DFT results

- RbAg4Cu3F12 (Im-3): r²SCAN+U magnetic moment on the silver atom 0.18 μB, magnetic moment on the copper atom 0.76 μB, magnetic moment on the fluorine atom 0.08 μB
- Li₂US₃ (C2/m): r2SCAN magnetic moment on the uranium atom 1.91 μB
- Sr₁₀CuRu₄O₂₀ (I4/m): r²SCAN+U magnetic moment on the copper atom 0.69 μB
- Zr₆CoZn (I4/mmm): r2SCAN magnetic moment on the cobalt atom 1.65 μB
- LaCeF₆ (Amm2): r²SCAN+U magnetic moment on the cerium atom 0.95 μB
- Ba₄InGe (P1̄): r2SCAN magnetic moment on the indium atom -0.17 μB
- Ac₂MnPuS₆ (R3̄): r2SCAN magnetic moment on the manganese atom 4.13 μB, magnetic moment on the plutonium atom 4.26 μB
- KSrMnCl6 (C2/c): r²SCAN+U+rVV10 magnetic moment on the manganese atom 3.79 μB
- KLiIrBr6 (P-31c): r²SCAN+rVV10 magnetic moment on the iridium atom 0.50 μB, magnetic moment on the bromine atom 0.05 μB
- Na₂Cr₂AsSe₆ (C2/m): r2SCAN magnetic moment on the chromium atom 2.82 μB
- RbTl2UI6 (R3): r²SCAN+U magnetic moment on the uranium atom 2.87 μB
- CsWH2F8 (P-1): r²SCAN+U magnetic moment on the tungsten atom 0.42 μB
- MnAu₃Zn₄ (I4/mmm): r2SCAN magnetic moment on the manganese atom 4.03 μB
- AgCuHg₂F₈ (P1̄): r2SCAN magnetic moment on the silver atom 0.54 μB, magnetic moment on the copper atom -0.71 μB
- CoNi₂ (I4/mmm): r2SCAN magnetic moment on the cobalt atom 2.00 μB, magnetic moment on the nickel atom 0.76 μB
- RbTl₂MoBr₆ (P2₁/c): r²SCAN+U+rVV10 magnetic moment on the molybdenum atom 2.32 μB